Simulation summary

| formula | symmetry | method | computed E_g^dir − E_g (DD-RSH-CAM) [eV] |
|---|---|---|---|
| O3 Pb1 S1 | No. 62 | DD-RSH-CAM with spin-orbit coupling | 0.00 |
| Cd1 Se4 Te1 Zn4 | No. 44 | DD-RSH-CAM with spin-orbit coupling | 0.00 |
| ScAsS | Pnma | DD-RSH-CAM with spin-orbit coupling | 0.26 |